Computed values

compound & symmetry & functional & remark & magnetic moment [μB per formula unit] \\
\hline
Fe$_2$PtPd & Pmmm, no. 47 & PBE & another spin order may be lower & 6.46 \\
AgZnGaSe$_3$ & C222$_1$, no. 20 & r2SCAN & - & 0.00 \\
Ba$_3$Rh$_4$Ge$_4$ & I$\bar{4}$3m, no. 217 & PBE & - & 0.00 \\
Zr$_3$Co$_8$Zn & R3m, no. 160 & r2SCAN & - & 9.30 \\
KAgCoO$_2$ & P$\bar{1}$, no. 2 & PBE+U & - & 0.5 \\
CsRb$_2$HfF$_7$ & P4/mbm, no. 127 & r2SCAN & - & 0.00 \\
Na$_2$CuAuBr$_6$ & P1, no. 1 & r2SCAN+rVV10 & - & 0.00 \\
Ni2V2O7 & C2/c & r2SCAN+rVV10 & not the ground state & 4.00 \\
LaMnGa$_2$ & P4/mmm, no. 123 & LAK & another spin order may be lower & 3.59 \\
La8Ir2In & C2/m & r2SCAN & - & 0.00 \\
BaGe$_2$PN$_5$ & Pna2$_1$, no. 33 & r2SCAN+rVV10 & - & 0.00 \\
W$_6$B & Cmcm, no. 63 & r2SCAN & - & 0.00 \\
NaCa$_2$AgSb$_2$ & Pmc2$_1$, no. 26 & HSE06 & - & 0.00 \\
pyrochlore Y$_2$Mo$_2$O$_7$ & - & r2SCANh & - & 4.00 \\
MnV4S8 & F-43m & r2SCAN & - & 11.00 \\
half-Heusler TiPdSn & - & r2SCAN & - & 0.00 \\
K$_2$SeBr$_2$Cl$_4$ & I4/m, no. 87 & r2SCAN+rVV10 & - & 0.00 \\
calcite-type iron(II) carbonate & - & MS2 & - & 0.00 \\
Cu2O3 & R-3c & HSE06 & - & 0.00 \\
La$_{11}$Co$_4$Ge$_6$ & C2/m, no. 12 & PBE & - & 2.9 \\
ZnIn$_2$Cl$_4$ & P2$_1$, no. 4 & PBE & - & 0.00 \\
GdCo$_3$Ga$_9$ & R32, no. 155 & PBE+U & - & 0.00 \\
Ti$_3$CrC$_4$ & R$\bar{3}$m, no. 166 & PBEsol & - & 0.14 \\
Ba$_3$Sr$_2$Ca$_8$ & C2/m, no. 12 & r2SCAN & - & 0.00 \\
tetragonal O6 Ru1 Sn1 Sr2 & P4/mmm & LAK & another spin order may be lower & 2.00 \\
LiInMn$_4$Rh$_6$ & I4/mmm, no. 139 & PBEsol & another spin order may be lower & 14.95 \\
Cs2TeO3 & P321 & r2SCAN+rVV10 & - & 0.00 \\
Bi$_2$Fe$_2$O$_5$ & P3, no. 143 & r2SCAN+U+rVV10 & - & 0.00 \\
monocalcium gallate (CaGa$_2$O$_4$) & Fd$\bar{3}$m, no. 227 & r2SCAN & - & 0.00 \\
Mg$_2$MnSe$_3$ & Imm2, no. 44 & PBEsol+SOC & not the ground state & 5.00 \\
manganese fluorotitanate (MnTiF$_6$) & Fm$\bar{3}$m, no. 225 & PBEsol+U & other calculations of this phase find no net moment & 5.00 \\
Ag2AuIn4Pb2 & I4/mmm & r2SCAN & - & 0.00 \\